DFT results

Compound & Symmetry & System & Theory & Remark & Result \\
\hline
C$_{10}$H$_{8}$AgClN$_{2}$ & C2/c & holes in the valence band & r²SCAN + SOC & - & absolute Seebeck coefficient S(T = 600 K) at doping level N = 1e+18 cm⁻³ 748 μV K⁻¹; absolute Seebeck coefficient S(T = 600 K) at doping level N = 1e+19 cm⁻³ 549 μV K⁻¹; absolute Seebeck coefficient S(T = 600 K) at doping level N = 1e+20 cm⁻³ 350 μV K⁻¹; absolute Seebeck coefficient S(T = 600 K) at doping level N = 1e+21 cm⁻³ 145 μV K⁻¹ \\
K$_{2}$SiO$_{2}$(NH$_{2}$)$_{2}$ & P2$_{1}$/c & CB electrons & HSE06 + SOC & - & absolute Seebeck coefficient S(T = 600 K) at doping level N = 1e+18 cm⁻³ -488 μV K⁻¹; absolute Seebeck coefficient S(T = 600 K) at doping level N = 1e+19 cm⁻³ -292 μV K⁻¹; absolute Seebeck coefficient S(T = 600 K) at doping level N = 1e+20 cm⁻³ -120 μV K⁻¹ \\
sodium hexanitritorhodate(III) (Na$_{3}$Rh(NO$_{2}$)$_{6}$) & R$\bar{3}$m & CB electrons & HSE06 + SOC & The electrons are so heavy that they may hop rather than move in bands, which the calculation assumes & absolute Seebeck coefficient S(T = 600 K) at doping level N = 1e+18 cm⁻³ -827 μV K⁻¹; absolute Seebeck coefficient S(T = 600 K) at doping level N = 1e+19 cm⁻³ -629 μV K⁻¹; absolute Seebeck coefficient S(T = 600 K) at doping level N = 1e+20 cm⁻³ -430 μV K⁻¹; absolute Seebeck coefficient S(T = 600 K) at doping level N = 1e+21 cm⁻³ -228 μV K⁻¹ \\
BaCaTaN3 & Cmcm & electrons & HSE06 + SOC & - & absolute Seebeck coefficient S(T = 600 K) at doping level N = 1e+18 cm⁻³ -560 μV K⁻¹; absolute Seebeck coefficient S(T = 600 K) at doping level N = 1e+19 cm⁻³ -364 μV K⁻¹; absolute Seebeck coefficient S(T = 600 K) at doping level N = 1e+20 cm⁻³ -183 μV K⁻¹; absolute Seebeck coefficient S(T = 600 K) at doping level N = 1e+21 cm⁻³ -77 μV K⁻¹ \\